First-principles data

[Boltzmann equation in r2SCAN+rVV10] Sn2Na2Rb2Sb2BrCl (R3m, No. 160): share of the lattice thermal conductivity that is tunnelling between modes at 300 K by the Boltzmann equation in r2SCAN = 15.85 %, ratio of the best direction's lattice thermal conductivity to the worst's at 300 K by the Boltzmann equation in r2SCAN = 1.62, lattice thermal conductivity in its worst direction at 300 K by the Boltzmann equation in r2SCAN = 0.60 W/(m K), mean width of the phonons, as a share of their frequency, at 300 K by the Boltzmann equation in r2SCAN = 5.07 %, mean lattice thermal conductivity at 300 K by the Boltzmann equation in r2SCAN = 0.85 W/(m K)
[Boltzmann equation in r2SCAN] wurtsalt ZrZnN2: share of the lattice thermal conductivity that is tunnelling between modes at 300 K by the Boltzmann equation in r2SCAN = 2.97 %, ratio of the best direction's lattice thermal conductivity to the worst's at 300 K by the Boltzmann equation in r2SCAN = 1.13, lattice thermal conductivity in its worst direction at 300 K by the Boltzmann equation in r2SCAN = 7.34 W/(m K), mean width of the phonons, as a share of their frequency, at 300 K by the Boltzmann equation in r2SCAN = 3.40 %, mean lattice thermal conductivity in r2SCAN at 300 K = 7.97 W/(m K)
[Boltzmann equation in r2SCAN] HgCu2SiTeS3 (Cm, No. 8): share of the lattice thermal conductivity that is tunnelling between modes at 300 K by the Boltzmann equation in r2SCAN = 10.51 %, ratio of the best direction's lattice thermal conductivity to the worst's at 300 K by the Boltzmann equation in r2SCAN = 1.58, lattice thermal conductivity in its worst direction at 300 K by the Boltzmann equation in r2SCAN = 0.75 W/(m K), mean width of the phonons, as a share of their frequency, at 300 K by the Boltzmann equation in r2SCAN = 4.89 %, mean lattice thermal conductivity at 300 K by the Boltzmann equation in r2SCAN = 0.99 W/(m K)
[Boltzmann equation in r2SCAN] CdCu2GeTe2S2 (C2, No. 5): share of the lattice thermal conductivity that is tunnelling between modes at 300 K by the Boltzmann equation in r2SCAN = 2.06 %, ratio of the lattice thermal conductivity in r2SCAN at 300 K in the best direction to that in the worst = 1.13, lattice thermal conductivity in r2SCAN at 300 K in the worst direction = 3.46 W/(m K), mean width of the phonons, as a share of their frequency, in r2SCAN at 300 K = 2.3 %, mean lattice thermal conductivity at 300 K by the Boltzmann equation in r2SCAN = 3.74 W/(m K)
[Boltzmann equation in r2SCAN+rVV10] AlGa3Se4 (P6_3mc, No. 186): share of the lattice thermal conductivity that is tunnelling between modes at 300 K by the Boltzmann equation in r2SCAN = 0.24 %, ratio of the best direction's lattice thermal conductivity to the worst's at 300 K by the Boltzmann equation in r2SCAN = 29.91, lattice thermal conductivity in its worst direction at 300 K by the Boltzmann equation in r2SCAN = 0.85 W/(m K), mean width of the phonons, as a share of their frequency, at 300 K by the Boltzmann equation in r2SCAN = 0.67 %, mean lattice thermal conductivity at 300 K by the Boltzmann equation in r2SCAN = 17.31 W/(m K)